Task: estimate the DFT (r2SCAN) result for Sr<sub>2</sub>Pt<sub>6</sub>BAs (I4mm).
Answer: stiffness coefficient c<sub>11</sub> 196 GPa, stiffness coefficient c<sub>12</sub> 87.5 GPa, stiffness coefficient c<sub>13</sub> 104 GPa, stiffness coefficient c<sub>33</sub> 218 GPa, stiffness coefficient c<sub>44</sub> 49.6 GPa and stiffness coefficient c<sub>66</sub> 40.8 GPa

Task: estimate the r2SCAN+rVV10 result for ordered Ba<sub>2.5</sub>Sr<sub>0.5</sub>As<sub>2</sub> (Immm).
Answer: stiffness coefficient c<sub>11</sub> 52.5 GPa, stiffness coefficient c<sub>12</sub> 18.9 GPa, stiffness coefficient c<sub>13</sub> 18.7 GPa, stiffness coefficient c<sub>22</sub> 53.4 GPa, stiffness coefficient c<sub>23</sub> 17.4 GPa and stiffness coefficient c<sub>33</sub> 44.6 GPa